Q: What does r2SCAN + SOC give for EuGe2-type BaSi2 (remark: The undoped crystal's own electrons and holes change the coefficient by 10 μV/K or more up to 10²¹ per cm³ at 300 K, up to 10²¹ at 600 K and up to 10²¹ at 900 K, and the second set's often at heavier doping and lower temperature too. Those values, of which some even have their sign reversed, hang on the overlap, and on giving electrons and holes the same relaxation time. r2SCAN can close a real gap. HSE06 gives these bands no gap)?
A: The σ_a/τ (undoped, 300 K) is 280 ×10¹⁸ per Ω m s, the σ_a/τ (undoped, 600 K) is 280 ×10¹⁸ per Ω m s, the σ_a/τ (undoped, 900 K) is 280 ×10¹⁸ per Ω m s, the c-axis electrical conductivity per relaxation time σ/τ of the undoped material at room temperature is 170 ×10¹⁸ per Ω m s, the c-axis electrical conductivity per relaxation time σ/τ of the undoped material at 600 K is 170 ×10¹⁸ per Ω m s and the c-axis electrical conductivity per relaxation time σ/τ of the undoped material at 900 K is 170 ×10¹⁸ per Ω m s.

Q: What does HSE06 + SOC give for WMo2S6 in P3m1?
A: The intrinsic conductivity normalised by the relaxation time τ at 900 K is 0.0011 ×10¹⁸ per Ω m s.

Task: estimate the r2SCAN + SOC result for Cu2SnTe3 in Imm2 (remark: The undoped crystal's own electrons and holes change the coefficient by 10 μV/K or more up to 10²⁰ per cm³ at 300 K, up to 10²⁰ at 600 K and up to 10²¹ at 900 K, and the second set's often at heavier doping and lower temperature too. Those values, of which some even have their sign reversed, hang on the overlap, and on giving electrons and holes the same relaxation time. r2SCAN can close a real gap. HSE06 gives these bands no gap).
Answer: intrinsic conductivity normalised by the relaxation time τ at room temperature 18 ×10¹⁸ per Ω m s, intrinsic conductivity normalised by the relaxation time τ at 600 K 20 ×10¹⁸ per Ω m s and intrinsic conductivity normalised by the relaxation time τ at 900 K 24 ×10¹⁸ per Ω m s

Task: estimate the r2SCAN + SOC result for ZnGaAsS in R3m.
Answer: σ_a/τ (undoped, 900 K) 0.00066 ×10¹⁸ per Ω m s and c-axis electrical conductivity per relaxation time σ/τ of the undoped material at 900 K 0.00049 ×10¹⁸ per Ω m s

Task: estimate the r2SCAN + SOC result for AgNb(PO4)2 in C2/m (remark: The holes are so heavy that they may hop rather than move in bands, which the calculation assumes).
Answer: intrinsic σ/τ along the most conductive axis at 900 K 0.00035 ×10¹⁸ per Ω m s, second-largest eigenvalue of the σ/τ tensor at zero doping and 900 K 8e-05 ×10¹⁸ per Ω m s and σ_3/τ (undoped, 900 K) 3.9e-05 ×10¹⁸ per Ω m s

Task: estimate the HSE06 + SOC result for RhAsTe in P213.
Answer: intrinsic conductivity normalised by the relaxation time τ at 600 K 0.0019 ×10¹⁸ per Ω m s and intrinsic conductivity normalised by the relaxation time τ at 900 K 0.077 ×10¹⁸ per Ω m s

Task: estimate the HSE06 + SOC result for Cu2MoSe4 in I-42m.
Answer: σ_a/τ (undoped, 900 K) 0.0012 ×10¹⁸ per Ω m s and c-axis electrical conductivity per relaxation time σ/τ of the undoped material at 900 K 0.00060 ×10¹⁸ per Ω m s

Task: estimate the HSE06 + SOC result for CdIn2SnAs4 in I-42m.
Answer: σ_a/τ (undoped, 300 K) 0.0025 ×10¹⁸ per Ω m s, σ_a/τ (undoped, 600 K) 0.13 ×10¹⁸ per Ω m s, σ_a/τ (undoped, 900 K) 0.56 ×10¹⁸ per Ω m s, c-axis electrical conductivity per relaxation time σ/τ of the undoped material at room temperature 0.0028 ×10¹⁸ per Ω m s, c-axis electrical conductivity per relaxation time σ/τ of the undoped material at 600 K 0.14 ×10¹⁸ per Ω m s and c-axis electrical conductivity per relaxation time σ/τ of the undoped material at 900 K 0.60 ×10¹⁸ per Ω m s

Q: What does r2SCAN + SOC give for Cu2MgSnSe4 in P-42m (remark: The undoped crystal's own electrons and holes change the coefficient by 10 μV/K or more up to 10²⁰ per cm³ at 300 K, up to 10²¹ at 600 K and up to 10²¹ at 900 K, and the second set's often at heavier doping and lower temperature too. Those values, of which some even have their sign reversed, hang on the overlap, and on giving electrons and holes the same relaxation time. r2SCAN can close a real gap. HSE06 gives these bands a gap of 0.40 eV)?
A: The intrinsic conductivity normalised by the relaxation time τ at room temperature is 5.1 ×10¹⁸ per Ω m s, the intrinsic conductivity normalised by the relaxation time τ at 600 K is 7.9 ×10¹⁸ per Ω m s and the intrinsic conductivity normalised by the relaxation time τ at 900 K is 12 ×10¹⁸ per Ω m s.

Task: estimate the r2SCAN + SOC result for Cu2MoS4 in P-42m (remark: The undoped crystal's own electrons and holes change the coefficient by 10 μV/K or more up to 10¹⁸ per cm³ at 900 K, and the second set's often at heavier doping and lower temperature too. Those values hang on the gap, and on giving electrons and holes the same relaxation time. r2SCAN usually makes a gap too narrow. HSE06 gives these bands a gap of 1.82 eV).
Answer: intrinsic conductivity normalised by the relaxation time τ at 600 K 0.00013 ×10¹⁸ per Ω m s and intrinsic conductivity normalised by the relaxation time τ at 900 K 0.011 ×10¹⁸ per Ω m s

Task: estimate the r2SCAN + SOC result for CaAl2Te4 in P4/nbm.
Answer: σ_a/τ (undoped, 900 K) 0.00033 ×10¹⁸ per Ω m s and c-axis electrical conductivity per relaxation time σ/τ of the undoped material at 900 K 0.00051 ×10¹⁸ per Ω m s

Q: What does r2SCAN + SOC give for orthorhombic PdS2 (remark: The undoped crystal's own electrons and holes change the coefficient by 10 μV/K or more up to 10¹⁹ per cm³ at 300 K, up to 10²⁰ at 600 K and up to 10²⁰ at 900 K, and the second set's often at heavier doping and lower temperature too. Those values, of which some even have their sign reversed, hang on the gap, and on giving electrons and holes the same relaxation time. r2SCAN usually makes a gap too narrow. HSE06 gives these bands a gap of 0.86 eV)?
A: The σ_a/τ (undoped, 300 K) is 0.49 ×10¹⁸ per Ω m s, the σ_a/τ (undoped, 600 K) is 2.5 ×10¹⁸ per Ω m s, the σ_a/τ (undoped, 900 K) is 5.6 ×10¹⁸ per Ω m s, the intrinsic electrical conductivity in the b direction divided by the relaxation time at room temperature is 0.78 ×10¹⁸ per Ω m s, the intrinsic electrical conductivity in the b direction divided by the relaxation time at 600 K is 4.1 ×10¹⁸ per Ω m s and the intrinsic electrical conductivity in the b direction divided by the relaxation time at 900 K is 8.8 ×10¹⁸ per Ω m s.

Q: What does HSE06 + SOC give for Ba2LaSnS5 in Cmc21?
A: The σ_a/τ (undoped, 300 K) is 290 ×10¹⁸ per Ω m s, the σ_a/τ (undoped, 600 K) is 290 ×10¹⁸ per Ω m s, the σ_a/τ (undoped, 900 K) is 290 ×10¹⁸ per Ω m s, the intrinsic electrical conductivity in the b direction divided by the relaxation time at room temperature is 0.017 ×10¹⁸ per Ω m s, the intrinsic electrical conductivity in the b direction divided by the relaxation time at 600 K is 0.020 ×10¹⁸ per Ω m s and the intrinsic electrical conductivity in the b direction divided by the relaxation time at 900 K is 0.029 ×10¹⁸ per Ω m s.

Task: estimate the r2SCAN + SOC result for orthorhombic GeS.
Answer: σ_a/τ (undoped, 600 K) 4.7e-05 ×10¹⁸ per Ω m s, σ_a/τ (undoped, 900 K) 0.0064 ×10¹⁸ per Ω m s, intrinsic electrical conductivity in the b direction divided by the relaxation time at 600 K 1.4e-05 ×10¹⁸ per Ω m s, intrinsic electrical conductivity in the b direction divided by the relaxation time at 900 K 0.0024 ×10¹⁸ per Ω m s, c-axis electrical conductivity per relaxation time σ/τ of the undoped material at 600 K 1.9e-05 ×10¹⁸ per Ω m s and c-axis electrical conductivity per relaxation time σ/τ of the undoped material at 900 K 0.0032 ×10¹⁸ per Ω m s

Q: What does r2SCAN + SOC give for SrCu4Sn2 in I4/mcm (remark: The undoped crystal's own electrons and holes change the coefficient by 10 μV/K or more up to 10²¹ per cm³ at 300 K, up to 10²¹ at 600 K and up to 10²¹ at 900 K, and the second set's often at heavier doping and lower temperature too. Those values, of which some even have their sign reversed, hang on the overlap, and on giving electrons and holes the same relaxation time. r2SCAN can close a real gap)?
A: The σ_a/τ (undoped, 300 K) is 430 ×10¹⁸ per Ω m s, the σ_a/τ (undoped, 600 K) is 420 ×10¹⁸ per Ω m s, the σ_a/τ (undoped, 900 K) is 410 ×10¹⁸ per Ω m s, the c-axis electrical conductivity per relaxation time σ/τ of the undoped material at room temperature is 470 ×10¹⁸ per Ω m s, the c-axis electrical conductivity per relaxation time σ/τ of the undoped material at 600 K is 470 ×10¹⁸ per Ω m s and the c-axis electrical conductivity per relaxation time σ/τ of the undoped material at 900 K is 470 ×10¹⁸ per Ω m s.

Task: estimate the HSE06 + SOC result for Cd2Zn2TeSe3 in C2.
Answer: intrinsic σ/τ along the most conductive axis at 900 K 0.00017 ×10¹⁸ per Ω m s, second-largest eigenvalue of the σ/τ tensor at zero doping and 900 K 0.00017 ×10¹⁸ per Ω m s and σ_3/τ (undoped, 900 K) 0.00016 ×10¹⁸ per Ω m s

Q: What does r2SCAN + SOC give for HgCdS2 in P-4m2 (remark: The undoped crystal's own electrons and holes change the coefficient by 10 μV/K or more up to 10¹⁸ per cm³ at 600 K and up to 10¹⁹ at 900 K, and the second set's often at heavier doping and lower temperature too. Those values, of which some even have their sign reversed, hang on the gap, and on giving electrons and holes the same relaxation time. r2SCAN usually makes a gap too narrow. HSE06 gives these bands a gap of 1.22 eV)?
A: The σ_a/τ (undoped, 600 K) is 0.012 ×10¹⁸ per Ω m s, the σ_a/τ (undoped, 900 K) is 0.16 ×10¹⁸ per Ω m s, the c-axis electrical conductivity per relaxation time σ/τ of the undoped material at 600 K is 0.012 ×10¹⁸ per Ω m s and the c-axis electrical conductivity per relaxation time σ/τ of the undoped material at 900 K is 0.16 ×10¹⁸ per Ω m s.

Q: What does r2SCAN + SOC give for GeSi7 in P-43m (remark: The undoped crystal's own electrons and holes change the coefficient by 10 μV/K or more up to 10¹⁸ per cm³ at 600 K and up to 10¹⁹ at 900 K, and the second set's often at heavier doping and lower temperature too. Those values hang on the gap, and on giving electrons and holes the same relaxation time. r2SCAN usually makes a gap too narrow. HSE06 gives these bands a gap of 0.94 eV)?
A: The intrinsic conductivity normalised by the relaxation time τ at room temperature is 2.6e-05 ×10¹⁸ per Ω m s, the intrinsic conductivity normalised by the relaxation time τ at 600 K is 0.021 ×10¹⁸ per Ω m s and the intrinsic conductivity normalised by the relaxation time τ at 900 K is 0.28 ×10¹⁸ per Ω m s.

Q: What does HSE06 + SOC give for Cu2HgSnSe2S2 in Fmm2?
A: The σ_a/τ (undoped, 300 K) is 3.4e-05 ×10¹⁸ per Ω m s, the σ_a/τ (undoped, 600 K) is 0.020 ×10¹⁸ per Ω m s, the σ_a/τ (undoped, 900 K) is 0.21 ×10¹⁸ per Ω m s, the intrinsic electrical conductivity in the b direction divided by the relaxation time at room temperature is 3e-05 ×10¹⁸ per Ω m s, the intrinsic electrical conductivity in the b direction divided by the relaxation time at 600 K is 0.019 ×10¹⁸ per Ω m s and the intrinsic electrical conductivity in the b direction divided by the relaxation time at 900 K is 0.20 ×10¹⁸ per Ω m s.

Task: estimate the r2SCAN + SOC result for AgNbS3 in Cmcm (remark: The undoped crystal's own electrons and holes change the coefficient by 10 μV/K or more up to 10¹⁹ per cm³ at 300 K, up to 10²⁰ at 600 K and up to 10²⁰ at 900 K, and the second set's often at heavier doping and lower temperature too. Those values hang on the overlap, and on giving electrons and holes the same relaxation time. r2SCAN can close a real gap. HSE06 gives these bands a gap of 0.29 eV).
Answer: intrinsic conductivity normalised by the relaxation time τ at room temperature 3.3 ×10¹⁸ per Ω m s, intrinsic conductivity normalised by the relaxation time τ at 600 K 5.2 ×10¹⁸ per Ω m s and intrinsic conductivity normalised by the relaxation time τ at 900 K 7.8 ×10¹⁸ per Ω m s

Q: What does HSE06 + SOC give for PbSnS3 in Pnma?
A: The σ_a/τ (undoped, 900 K) is 0.00062 ×10¹⁸ per Ω m s, the intrinsic electrical conductivity in the b direction divided by the relaxation time at 900 K is 0.0011 ×10¹⁸ per Ω m s and the c-axis electrical conductivity per relaxation time σ/τ of the undoped material at 900 K is 0.00059 ×10¹⁸ per Ω m s.

Task: estimate the HSE06 + SOC result for Pt9Cu3B5 in P-62m.
Answer: σ_a/τ (undoped, 300 K) 74 ×10¹⁸ per Ω m s, σ_a/τ (undoped, 600 K) 74 ×10¹⁸ per Ω m s, σ_a/τ (undoped, 900 K) 75 ×10¹⁸ per Ω m s, c-axis electrical conductivity per relaxation time σ/τ of the undoped material at room temperature 490 ×10¹⁸ per Ω m s, c-axis electrical conductivity per relaxation time σ/τ of the undoped material at 600 K 500 ×10¹⁸ per Ω m s and c-axis electrical conductivity per relaxation time σ/τ of the undoped material at 900 K 500 ×10¹⁸ per Ω m s

Task: estimate the HSE06 + SOC result for Ag5BiSe4 in Immm.
Answer: σ_a/τ (undoped, 300 K) 0.0042 ×10¹⁸ per Ω m s, σ_a/τ (undoped, 600 K) 0.57 ×10¹⁸ per Ω m s, σ_a/τ (undoped, 900 K) 3.4 ×10¹⁸ per Ω m s, intrinsic electrical conductivity in the b direction divided by the relaxation time at room temperature 0.0024 ×10¹⁸ per Ω m s, intrinsic electrical conductivity in the b direction divided by the relaxation time at 600 K 0.30 ×10¹⁸ per Ω m s and intrinsic electrical conductivity in the b direction divided by the relaxation time at 900 K 1.7 ×10¹⁸ per Ω m s

Task: estimate the r2SCAN + SOC result for NaPd3Si2 in Imm2 (remark: The undoped crystal's own electrons and holes change the coefficient by 10 μV/K or more up to 10²¹ per cm³ at 300 K, up to 10²¹ at 600 K and up to 10²¹ at 900 K, and the second set's often at heavier doping and lower temperature too. Those values, of which some even have their sign reversed, hang on the overlap, and on giving electrons and holes the same relaxation time. HSE06 gives these bands no gap).
Answer: σ_a/τ (undoped, 300 K) 170 ×10¹⁸ per Ω m s, σ_a/τ (undoped, 600 K) 170 ×10¹⁸ per Ω m s, σ_a/τ (undoped, 900 K) 170 ×10¹⁸ per Ω m s, intrinsic electrical conductivity in the b direction divided by the relaxation time at room temperature 210 ×10¹⁸ per Ω m s, intrinsic electrical conductivity in the b direction divided by the relaxation time at 600 K 210 ×10¹⁸ per Ω m s and intrinsic electrical conductivity in the b direction divided by the relaxation time at 900 K 210 ×10¹⁸ per Ω m s

Task: estimate the r2SCAN + SOC result for SrAg2SnS4 in I222 (remark: The undoped crystal's own electrons and holes change the coefficient by 10 μV/K or more up to 10¹⁸ per cm³ at 600 K and up to 10¹⁹ at 900 K, and the second set's often at heavier doping and lower temperature too. Those values hang on the gap, and on giving electrons and holes the same relaxation time. r2SCAN usually makes a gap too narrow. HSE06 gives these bands a gap of 1.11 eV).
Answer: intrinsic conductivity normalised by the relaxation time τ at room temperature 1.6e-05 ×10¹⁸ per Ω m s, intrinsic conductivity normalised by the relaxation time τ at 600 K 0.011 ×10¹⁸ per Ω m s and intrinsic conductivity normalised by the relaxation time τ at 900 K 0.12 ×10¹⁸ per Ω m s

Q: What does r2SCAN + SOC give for Sm4O4Se3 in Amm2?
A: The intrinsic conductivity normalised by the relaxation time τ at 900 K is 0.00069 ×10¹⁸ per Ω m s.

Q: What does r2SCAN + SOC give for Ba3SbBO3 in P63/mmc?
A: The intrinsic conductivity normalised by the relaxation time τ at 900 K is 0.00015 ×10¹⁸ per Ω m s.

Q: What does HSE06 + SOC give for Rh3InSnSe2 in R-3m?
A: The σ_a/τ (undoped, 300 K) is 58 ×10¹⁸ per Ω m s, the σ_a/τ (undoped, 600 K) is 61 ×10¹⁸ per Ω m s, the σ_a/τ (undoped, 900 K) is 67 ×10¹⁸ per Ω m s, the c-axis electrical conductivity per relaxation time σ/τ of the undoped material at room temperature is 49 ×10¹⁸ per Ω m s, the c-axis electrical conductivity per relaxation time σ/τ of the undoped material at 600 K is 52 ×10¹⁸ per Ω m s and the c-axis electrical conductivity per relaxation time σ/τ of the undoped material at 900 K is 58 ×10¹⁸ per Ω m s.

Task: estimate the HSE06 + SOC result for AgTaS3 in Cmcm.
Answer: σ_a/τ (undoped, 300 K) 0.00027 ×10¹⁸ per Ω m s, σ_a/τ (undoped, 600 K) 0.040 ×10¹⁸ per Ω m s, σ_a/τ (undoped, 900 K) 0.27 ×10¹⁸ per Ω m s, intrinsic electrical conductivity in the b direction divided by the relaxation time at room temperature 0.00027 ×10¹⁸ per Ω m s, intrinsic electrical conductivity in the b direction divided by the relaxation time at 600 K 0.041 ×10¹⁸ per Ω m s and intrinsic electrical conductivity in the b direction divided by the relaxation time at 900 K 0.28 ×10¹⁸ per Ω m s

Task: estimate the r2SCAN + SOC result for Pd5ZnSe in P4/mmm (remark: The undoped crystal's own electrons and holes change the coefficient by 10 μV/K or more up to 10²¹ per cm³ at 300 K, up to 10²¹ at 600 K and up to 10²¹ at 900 K, and the second set's often at heavier doping and lower temperature too. Those values hang on the overlap, and on giving electrons and holes the same relaxation time. r2SCAN can close a real gap. HSE06 gives these bands no gap).
Answer: intrinsic conductivity normalised by the relaxation time τ at room temperature 170 ×10¹⁸ per Ω m s, intrinsic conductivity normalised by the relaxation time τ at 600 K 170 ×10¹⁸ per Ω m s and intrinsic conductivity normalised by the relaxation time τ at 900 K 170 ×10¹⁸ per Ω m s

Task: estimate the r2SCAN + SOC result for Si2Te in Cmcm (remark: The undoped crystal's own electrons and holes change the coefficient by 10 μV/K or more up to 10²⁰ per cm³ at 300 K, up to 10²⁰ at 600 K and up to 10²⁰ at 900 K, and the second set's often at heavier doping and lower temperature too. Those values, of which some even have their sign reversed, hang on the overlap, and on giving electrons and holes the same relaxation time. r2SCAN can close a real gap. HSE06 gives these bands a gap of 0.05 eV).
Answer: c-axis electrical conductivity per relaxation time σ/τ of the undoped material at room temperature 7.2 ×10¹⁸ per Ω m s, c-axis electrical conductivity per relaxation time σ/τ of the undoped material at 600 K 8.5 ×10¹⁸ per Ω m s and c-axis electrical conductivity per relaxation time σ/τ of the undoped material at 900 K 12 ×10¹⁸ per Ω m s

Q: What does r2SCAN + SOC give for Cd2ZnSe2S in Cmc21?
A: The intrinsic conductivity normalised by the relaxation time τ at 900 K is 0.00057 ×10¹⁸ per Ω m s.